Simulation summary

SrMn2(P2O7)2 (P-1) by r2SCAN+U -> second-order elastic constant C11 149 GPa, second-order elastic constant C12 48.6 GPa, second-order elastic constant C13 47.2 GPa, second-order elastic constant C22 177 GPa, second-order elastic constant C23 46.6 GPa, second-order elastic constant C33 109 GPa
(C4H10N2)(C6H6O2) (P-1) by r2SCAN+rVV10 -> second-order elastic constant C11 28.4 GPa, second-order elastic constant C12 14.2 GPa, second-order elastic constant C13 16.3 GPa, second-order elastic constant C22 31.8 GPa, second-order elastic constant C23 13.2 GPa, second-order elastic constant C33 27.1 GPa
perovskite lanthanum lutetium oxide by r2SCAN meta-GGA -> second-order elastic constant C44 73.5 GPa, second-order elastic constant C55 75.6 GPa, second-order elastic constant C66 83.0 GPa
BaMnSe2 (P21/c) by r2SCAN+rVV10 -> second-order elastic constant C44 26.0 GPa, second-order elastic constant C55 12.6 GPa, second-order elastic constant C66 16.2 GPa, second-order elastic constant C15 10.8 GPa, second-order elastic constant C25 -2.6 GPa, second-order elastic constant C35 5.7 GPa
MoPt2Si3 (Pmc21) by r2SCAN meta-GGA -> second-order elastic constant C44 67.8 GPa, second-order elastic constant C55 107 GPa, second-order elastic constant C66 140 GPa
wurtz-kesterite Li2ZnSnS4 by r2SCAN meta-GGA -> second-order elastic constant C44 21.2 GPa, second-order elastic constant C55 19.4 GPa, second-order elastic constant C66 16.3 GPa, second-order elastic constant C15 -0.3 GPa, second-order elastic constant C25 -0.1 GPa, second-order elastic constant C35 0.4 GPa
BaLaAuTeS2 (Cmcm) by r2SCAN+rVV10 (remark: elastically unstable) -> second-order elastic constant C11 107 GPa, second-order elastic constant C12 33.2 GPa, second-order elastic constant C13 13.0 GPa, second-order elastic constant C22 53.8 GPa, second-order elastic constant C23 20.4 GPa, second-order elastic constant C33 70.5 GPa
Sc12NbC7 (R-3) by r2SCAN meta-GGA -> second-order elastic constant C11 211 GPa, second-order elastic constant C12 54.0 GPa, second-order elastic constant C13 48.8 GPa, second-order elastic constant C33 229 GPa, second-order elastic constant C44 75.4 GPa, second-order elastic constant C14 -3.1 GPa
Sc6TeO12 (R-3) by r2SCAN meta-GGA -> second-order elastic constant C11 279 GPa, second-order elastic constant C12 137 GPa, second-order elastic constant C13 115 GPa, second-order elastic constant C33 312 GPa, second-order elastic constant C44 103 GPa, second-order elastic constant C14 -19.0 GPa
VCoAs (Pnma) by r2SCAN meta-GGA -> second-order elastic constant C11 274 GPa, second-order elastic constant C12 109 GPa, second-order elastic constant C13 96.3 GPa, second-order elastic constant C22 292 GPa, second-order elastic constant C23 110 GPa, second-order elastic constant C33 353 GPa
CuInZrTe3 (P21/m) by r2SCAN+rVV10 -> second-order elastic constant C44 20.5 GPa, second-order elastic constant C55 15.4 GPa, second-order elastic constant C66 15.6 GPa, second-order elastic constant C15 -1.6 GPa, second-order elastic constant C25 -1.4 GPa, second-order elastic constant C35 15.1 GPa
Mg3Ni4Al (P4/mmm) by r2SCAN meta-GGA -> second-order elastic constant C11 164 GPa, second-order elastic constant C12 77.0 GPa, second-order elastic constant C13 94.4 GPa, second-order elastic constant C33 135 GPa, second-order elastic constant C44 93.6 GPa, second-order elastic constant C66 78.9 GPa
ZnSbF7 (Imma) by r2SCAN meta-GGA -> second-order elastic constant C44 16.1 GPa, second-order elastic constant C55 10.8 GPa, second-order elastic constant C66 21.5 GPa
CrPTeS3 (C2/m) by r2SCAN+rVV10 -> second-order elastic constant C46 -2.0 GPa
Ca2NbWO6 (P21/c) by r2SCAN+U -> second-order elastic constant C46 7.7 GPa
Nd3TaO7 (Cmcm) by r2SCAN meta-GGA -> second-order elastic constant C44 72.3 GPa, second-order elastic constant C55 108 GPa, second-order elastic constant C66 78.4 GPa
PtSn4 (Ccce) by r2SCAN meta-GGA -> second-order elastic constant C44 24.9 GPa, second-order elastic constant C55 51.0 GPa, second-order elastic constant C66 32.8 GPa
Hf2ZrO (Cc) by r2SCAN meta-GGA -> second-order elastic constant C11 243 GPa, second-order elastic constant C12 114 GPa, second-order elastic constant C13 97.2 GPa, second-order elastic constant C22 245 GPa, second-order elastic constant C23 95.9 GPa, second-order elastic constant C33 263 GPa
Y3TaRu4 (P4/mmm) by r2SCAN meta-GGA -> second-order elastic constant C11 283 GPa, second-order elastic constant C12 86.9 GPa, second-order elastic constant C13 87.0 GPa, second-order elastic constant C33 250 GPa, second-order elastic constant C44 53.1 GPa, second-order elastic constant C66 52.6 GPa
CsTiBr3 (C2/m) by r2SCAN+U+rVV10 -> second-order elastic constant C44 3.2 GPa, second-order elastic constant C55 3.1 GPa, second-order elastic constant C66 11.1 GPa, second-order elastic constant C15 -0.2 GPa, second-order elastic constant C25 0.1 GPa, second-order elastic constant C35 0.8 GPa
Lu5GaS9 (P-1) by r2SCAN meta-GGA -> second-order elastic constant C11 99.6 GPa, second-order elastic constant C12 39.2 GPa, second-order elastic constant C13 27.6 GPa, second-order elastic constant C22 97.3 GPa, second-order elastic constant C23 31.4 GPa, second-order elastic constant C33 96.8 GPa
Sr4Pt3Si (Pmm2) by r2SCAN meta-GGA -> second-order elastic constant C11 77.5 GPa, second-order elastic constant C12 36.7 GPa, second-order elastic constant C13 40.2 GPa, second-order elastic constant C22 70.9 GPa, second-order elastic constant C23 35.8 GPa, second-order elastic constant C33 67.0 GPa
SrNi3(CO3)4 (R32) by r2SCAN+U -> second-order elastic constant C11 231 GPa, second-order elastic constant C12 126 GPa, second-order elastic constant C13 80.6 GPa, second-order elastic constant C33 136 GPa, second-order elastic constant C44 39.3 GPa, second-order elastic constant C14 22.5 GPa
ZrNi6Zn5 (P2/m) by r2SCAN meta-GGA -> second-order elastic constant C11 269 GPa, second-order elastic constant C12 139 GPa, second-order elastic constant C13 77.4 GPa, second-order elastic constant C22 221 GPa, second-order elastic constant C23 127 GPa, second-order elastic constant C33 286 GPa